DFT results

Rh2LiGe in Fm-3m by DFT-PBEsol → average DOS within approximately ±0.2 eV of the Fermi level 0.255 states/eV per atom, ⟨vF⟩ 8.466 10⁵ m/s, unscreened plasma energy averaged over polarisation directions 6.214 eV, mean ρ0 × λ over crystal directions 10.97 10⁻¹⁶ Ω m²
Al2TaTi3C2 in P3m1, -0.75% biaxial strain in the (10-10) plane by DFT-r2SCAN → average DOS within approximately ±0.2 eV of the Fermi level 0.344 states/eV per atom, E_strained − E_unstrained 1.903 meV/atom, average in-plane normal stress (+ tensile, − compressive) -2.833 GPa
ZnNi7 in Fm-3m by DFT-r2SCAN → average DOS within approximately ±0.2 eV of the Fermi level 0.968 states/eV per atom, spin polarisation near the Fermi level -65.87 %, max. atomic spin moment ms 0.792 Bohr magnetons
Ta2CAs in R3m by mBEEF → average DOS within approximately ±0.2 eV of the Fermi level 0.418 states/eV per atom, ⟨vF⟩ 6.079 10⁵ m/s